## 2H-CuO2Sc (P63/mmc, no. 194), -2% [1-100] uniaxial strain
HSE12 results
calculated band gap: 4.1 eV
experimental value: unstrained CuO2Sc (phase not stated): optical gap 3.3 eV

## Bi4GeSTe6 (P-3m1, no. 164)
r2SCAN+rVV10 results
rms displacement along one axis at 298 K (Bi): 0.118 Å
rms displacement along one axis at 298 K (Ge): 0.138 Å
rms displacement along one axis at 298 K (Te): 0.105 Å
rms displacement along one axis at 298 K (S): 0.115 Å

## RbKPtS2 (Imm2)
r2SCAN+rVV10 results
electron effective mass: 0.78 m_e

## BaHgS4Sn (Pnn2, no. 34)
r2SCAN+rVV10 shifted to the HSE06 gap results
onset of direct absorption at 1 per μm: 3.34 eV
calculated onset above band gap: 0.36 eV
onset of direct absorption at 10 per μm: 3.59 eV
direct absorption at 589 nm: 0.00 per μm
efficiency of an ideal solar cell 0.5 μm thick by direct absorption: 2.0 %

## C26H12N4S2 (P-1, no. 2)
r2SCAN+rVV10 results
distance to the next valence band: 0.44 eV

## Mg2Pd3Sc (Cmmm, no. 65)
r²SCAN results
permittivity at 633 nm (ε1): -8.5
permittivity at 633 nm (ε2): 9.3

## Ge2RhTi2 (C2/m, no. 12)
r²SCAN results
reflectance (450 nm): 47 %
reflectance (550 nm): 51 %
reflectance (633 nm): 53 %
reflectance (650 nm): 54 %

## Gd2Cu(SeO3)4 (P21/c)
r2SCAN+U results
energy above hull: 0.0 meV/atom
density: 5.26 g/cm³

## InAsSe (Pnma)
r2SCAN+rVV10 and r2SCAN results
electron Frohlich coupling: 0.309
electron polaron binding: 6.9 meV
electron polaron mass: 0.21 m_e
hole Frohlich coupling: 0.488
hole polaron binding: 11 meV
hole polaron mass: 0.57 m_e

## CdMg2Se4Zn (I-42m, no. 121)
r²SCAN results
electron effective mass: 0.17 m_e

## AsCsMn (P4/nmm, no. 129)
r2SCAN+rVV10 results
volume: 28 Å³/atom

## cubic CoSi2(111)/rhombohedral RbSmO2(0001) junction
r2SCAN+rVV10 results
remark: this method failed a lab check: work of separation
work of separation: 0.454 J/m²